[r²SCAN+U] rhombohedral MgO4Ti3 [R3]: unit cell volume (hexagonal axes, 120 atoms) = 1354 Å³, volume per atom = 11.28 Å³
[r²SCAN+U] ZnNi12O6(OH)10F4 [C2/m]: cell volume = 739.6 Å³, number of formula units Z = 2, volume per atom = 8.600 Å³
[PBEsol] Hf2Nb2CN2 [Imm2]: volume of the conventional unit cell = 176.5 Å³, number of atoms in the cell = 14, volume per atom = 12.61 Å³
[vdW-DF2] rhombohedral Sb3Se8V [R-3m]: cell volume (hexagonal axes, 36 atoms) = 1059 Å³